| Formula | Symmetry | Functional | Result |
|---|---|---|---|
| AlGe2Ni | R-3m, No. 166 | DFT (r2SCAN) | cell volume V (hexagonal axes, 96 atoms) 1600 Å³; volume per atom 16.67 Å³ |
| Al4CoGaNiZr | I4mm, No. 107 | DFT (r2SCAN) | volume of the conventional unit cell (Z = 2) 230.9 Å³ |
| Ca2I6NaTl | R3, No. 146 | r2SCAN+rVV10 | conventional cell volume (hexagonal axes, 30 atoms) 1220 Å³; volume per atom 40.68 Å³ |
| Hf2S5SeTi | Cm, No. 8 | rVV10 | cell volume V (18 atoms) 400.5 Å³ |